Simulation summary

crystal; space group; case; method; remark; result
wolframite-type ScNbO4; P2/c, monoclinic; -; r²SCAN, quasi-harmonic to first order; -; "direction-averaged linear expansion coefficient α_L(300 K) computed with the r2SCAN functional 4.1 ppm/°C; r²SCAN mean coefficient of linear thermal expansion (CLTE) between 300 and 1000 K 5.4 ppm/°C; r2SCAN-calculated mean Grüneisen constant at 300 K 0.82; r2SCAN thermal pressure coefficient at 300 K 2.19 MPa/K"
In4GaAlAs6; Cm; -1.6% biaxial strain in the (001) plane; r2SCAN; -; "longest In–neighbour distance in the first coordination sphere 2.624 angstrom; (001) out-of-plane strain 1.056 %"
rhombohedral SrHfO3; R-3, rhombohedral; -; SevenNet-l3i5 (machine-learned potential); -; V/N 15.1 A^3/atom
tetragonal Ga3Sn; I4/mmm, tetragonal; -; r2SCAN; -; DOS at E_F 0.41 per eV per atom
Ca2ZnSb2; C2/m; -1% biaxial strain in the (010) plane; r2SCAN; -; "a-axis length 12.15 angstrom; unit-cell parameter b 4.405 angstrom; c lattice constant 11.70 angstrom; crystal density 4.782 g/cc; nearest-neighbor distance averaged over all atoms 2.861 angstrom; shortest Zn–neighbor distance in the first coordination shell 2.681 angstrom"
NaV3(PO4)3; Ima2; (101) surface, ending in V over O; r2SCAN; -; work function 3.11 eV
tetragonal ZnBeGe2N4; I-4, tetragonal; C_{N} center; r²SCAN with HSE06 band edges; further charges may be stable; "E_ZPL (electron capture, initial charge 0) 2.22 eV; E_rel (e⁻ capture at q = 0) 0.59 eV; avg. phonon energy (e⁻ capture at q = 0) 72 meV; Huang–Rhys factor (lower bound) for electron capture in the 0 charge state 8.3; classical electron capture barrier for charge state 0 1.12 eV; PL band maximum ħω_max for radiative capture of a CBM electron in charge state 0 1.63 eV"
hexagonal Sc10Ga3Sb3; P-62m, hexagonal; -; r2SCAN; -; "mean Bader basin volume V_Bader of Sc 14.3 Å^3; mean Bader basin volume V_Bader of Ga 32.6 Å^3; mean Bader basin volume V_Bader of Sb 36.3 Å^3"